Computed values

At the r2SCAN level, Ru-99 Moessbauer spectrometry of tetragonal VRu₄Si₃ [P4/mmm] shows a Ru isomer shift relative to Ru metal of -0.38 mm/s, a Ru quadrupole coupling constant of 0.02 mm/s, a principal EFG component Vzz at the Ru site of 0.29 ×10²¹ V/m² and a η of the EFG at Ru of 0.62.
According to r2SCAN, Ru-99 Moessbauer spectrometry of tetragonal ZrRu₄Sn₃ [I4/mmm] has a Ru isomer shift relative to Ru metal of -0.67 mm/s, a Ru quadrupole coupling constant of 0.07 mm/s, a principal EFG component Vzz at the Ru site of 0.91 ×10²¹ V/m² and a η of the EFG at Ru of 0.46.